Calculations on LiMnAu (P4/nmm, tetragonal) with r²SCAN yield a unit cell volume of 93.24 Å³, a number of formula units Z of 2 and a volume per atom of 15.54 Å³.

Calculations on B5P2As2Sb (R3m, rhombohedral) with revTPSS yield a cell volume (hexagonal axes) of 410.7 Å³ and a number of formula units Z of 3.

Calculations on Ag4SnSe5 (I4/m) with r²SCAN yield a conventional cell volume of 435.6 Å³ and a number of atoms in the cell of 20.

Calculations on Na2TaNbO6 (P4/m, tetragonal) with PBE yield a volume of the conventional unit cell of 122.4 Å³, a number of formula units Z of 1 and a volume per atom of 12.24 Å³.

Calculations on La2MnGaO6 (P21/c, monoclinic) with r²SCAN+U yield a unit cell volume (20 atoms) of 240.4 Å³.

Calculations on Ba2Ge (Pnma, orthorhombic) with r²SCAN yield a volume of the conventional unit cell (12 atoms) of 468.5 Å³ and a volume per atom of 39.04 Å³.

With PBE, we obtain for Ga4PAs2Sb (Cm) a unit cell volume of 390.8 Å³ and a number of atoms in the cell of 16.

With LDA, we obtain for GaN (P63/mmc, hexagonal) a volume of the conventional unit cell of 61.14 Å³, a number of formula units Z of 2 and a volume per atom of 15.29 Å³.

With r²SCAN+U, we obtain for TlVF3 (P63/mmc, hexagonal) a unit-cell volume (10 atoms) of 164.1 Å³.

Calculations on Bi3Mn4InO14 (R32, rhombohedral) with r²SCAN+U yield a unit cell volume (hexagonal axes) of 764.3 Å³, a number of atoms in the cell of 66 and a volume per atom of 11.58 Å³.

Calculations on KCr3NbO9 (Pmn21, orthorhombic) with PBE+U yield a unit cell volume (Z = 2) of 360.9 Å³.

With r²SCAN, we obtain for Sc5ZnSn3 (P63/mcm, hexagonal) a cell volume of 393.7 Å³ and a number of formula units Z of 2.

Calculations on C2N2SeS2 (Pnma, orthorhombic) with r²SCAN+rVV10 yield a unit cell volume (Z = 4) of 530.6 Å³.

Calculations on Ti2Ge (P-62m) with r²SCAN yield a cell volume of 146.2 Å³ and a number of atoms in the cell of 9.

With r²SCAN, we obtain for MnCoCd2 (P4/mmm, tetragonal) a cell volume V of 65.98 Å³ and a number of atoms in the cell of 4.

With r²SCAN+rVV10, we obtain for CdTiWO6 (P312, trigonal) a cell volume V of 107.3 Å³ and a number of formula units Z of 1.